* Y2NiPt4Al3 (P-4m2): r2SCAN spectral width of the indefinite-permittivity range 0.00 eV, mean ε2 over 800–2500 nm (interband only, no Drude term) 42
* monoclinic Ga₂Cu₄Y₂Ca (C2/m): r2SCAN spectral width of the indefinite-permittivity range 0.00 eV, mean ε2 over 800–2500 nm (interband only, no Drude term) 43